DFT results

Compound; Space group; Case; Method; Result
BaSn5Te6; No. 12; -; r2SCAN+rVV10; "energy above hull (E_hull) 41 meV atom⁻¹; cohesive energy of the solid 3.43 eV atom⁻¹; density 6.13 g/cm3; SOC-corrected formation energy -0.534 eV atom⁻¹"
Ba2AlF7; No. 15; -; HSE06; "optical dielectric constant 2.15; refractive index (RI) 1.47; double refraction 0.012; electronic zero-frequency reflectivity R(0) 0.036; electronic polarizability volume 10.6 Å³ per formula unit"
AuCuCoSn; No. 47; -; SevenNet-0 (machine-learned potential); "isotropic shear modulus μ (Hill approximation) 17.15 GPa; E_VRH 49.12 GPa; maximum zone-centre vibrational frequency of the computational cell 168.1 cm^-1; VRH Poisson's ratio 0.432; isotropic aggregate V_P 3.502 km s⁻¹; transverse acoustic velocity v_T in polycrystalline form 1.214 km s⁻¹"
AuF4; Fdd2; at 300 K; r²SCAN; "a-axis phonon thermal conductivity κ_ph 1.3 W/m-K; κ_L,b 1.6 W/m-K; κ_L along c 0.92 W/m-K"